According to r²SCAN, Mo4AgB4Sb in C2221 has a unit cell volume (80 atoms) of 1054 Å³. At the GGA-PBE level, KCo2Se2 in I4/mmm shows a unit cell volume of 201.3 Å³ and a number of atoms in the cell of 10. According to B3LYP, rock-salt CaSe in Fm-3m has a unit cell volume (Z = 4) of 216.9 Å³ and a volume per atom of 27.11 Å³. At the WC level, BP in P-6m2 shows a unit cell volume of 20.55 Å³, a number of atoms in the cell of 2 and a volume per atom of 10.28 Å³. According to GGA-PBEsol, MnBiO3 in R3c has a unit cell volume (hexagonal axes) of 359.5 Å³ and a number of formula units Z of 6. At the vdW-DF-cx level, BaAu2F12 in P-4m2 shows a unit cell volume of 245.2 Å³ and a number of atoms in the cell of 15. At the r²SCAN level, Al3MnZr5 in P63/mcm shows a unit cell volume of 358.6 Å³ and a number of formula units Z of 2. According to PET-OMat-S (machine-learned potential), CrPrO4 in I41/amd has a unit cell volume (24 atoms) of 360.8 Å³. At the r2SCAN+rVV10 level, InCd2AgSe4 in I-42m shows a unit cell volume of 448.5 Å³ and a number of atoms in the cell of 16. According to PET-OMat-S (machine-learned potential), MnLi2SiO4 in Fmm2 has a unit cell volume (Z = 4) of 346.4 Å³. According to GGA-PBEsol, GaHg2NaO4 in I-42m has a unit cell volume of 244.7 Å³, a number of atoms in the cell of 16 and a volume per atom of 15.29 Å³. At the PET-OMAD-S (machine-learned potential) level, delafossite PdRhO2 shows a unit cell volume (hexagonal axes) of 141.7 Å³ and a number of atoms in the cell of 12.